First-principles data

Calculations on Ir3LaMn2 (P6/mmm) with DFT-r2SCAN yield a mean atomic volume of 17.5 A^3/atom.
With r2SCAN+rVV10 with HSE06 band edges, we obtain for the As_{S} defect in rhombohedral BS (under the most favorable growth conditions for the defect) (remark: further charges may be stable) an energy of formation for net charge -1 with the electron chemical potential at the VBM of 2.07 eV.
With r2SCAN+D3(BJ), we obtain for AsLaSb (P-6m2) (remark: doubtful) an average electron speed at the Fermi level of 7.027 10⁵ m/s.
With PET-OMat-S (machine-learned potential), we obtain for Cr5Ta (Cmmm) a mean atomic volume of 12.7 A^3/atom.
With DD-RSH-CAM, we obtain for Na on Ca's site in CaF2 (Fm-3m) (remark: further charges may be stable) a zero-phonon line for electron capture in charge state 0 of 9.49 eV, a lattice reorganization energy λ (e⁻ capture, initial q = 0) of 3.87 eV, a mean phonon energy of the q → q − 1 electron-capture transition with q = 0 of 60 meV, a lower bound on the Huang–Rhys factor S for electron capture in charge state 0 of 64.5, a configuration-coordinate crossing-point barrier for electron capture by the 0 charge state of 2.04 eV and a luminescence peak if a centre of charge 0 captures an electron radiatively of 5.62 eV.
With DFT-r2SCAN, we obtain for P6Sc8Zr (R-3) (pressure: 1.5 GPa) a mean atomic volume of 20.2 A^3/atom.
With DFT-r2SCAN, we obtain for B2Co3V2 (Cmmm) a magnetization M of 0.66 μB/atom.
Calculations on a (11-20)-oriented Ga2La6Ni surface (P-62m) (outermost layer 2 La, subsurface NiGa2) with DFT-r2SCAN yield a work function φ of 2.73 eV.
Calculations on PrSn2 (Cmmm) with DFT-r2SCAN yield a perceptual lightness L* of 78, a CIELAB red-green coordinate a* of 2, a b* of 3 and a chroma C* of 3.
With r2SCAN+rVV10 and r2SCAN, we obtain for Cu2KNbSe4 (Ama2) a maximum e_33 over all directions of 0.27 C m⁻², a magnitude of the hydrostatic piezoelectric coefficient d_h of 1.7 pC/N, a largest longitudinal piezoelectric voltage constant of 108 mV m/N and a highest transverse thin-film piezoelectric coefficient e_31,f of 0.43 C m⁻².
Calculations on sulvanite-type Cu3TaS4 (P-43m) (at 600 K) with DFT-r2SCAN yield a 3rd-order/2nd-order force ratio in percent for thermal displacements with classical statistics of 25, a 4ph percentage of the scattering rate of heat-carrying modes of 19 and a coherences' conductivity κ_C as a percentage of total lattice thermal conductivity of 5.
With r2SCAN+rVV10, we obtain for Ag2P2O5F2 (C2/c) a 4d-projected electron count per Ag site in the occupied bands of 9.9, a centroid of the occupied Ag 4d PDOS (E_VBM = 0) of -1.08 eV, a 3p-projected electron count per P site in the occupied bands of 1.0, a centroid of the occupied P 3p PDOS (E_VBM = 0) of -6.68 eV, a 2p-projected electron count per O site in the occupied bands of 4.9 and a centroid of the occupied O 2p PDOS (E_VBM = 0) of -4.31 eV.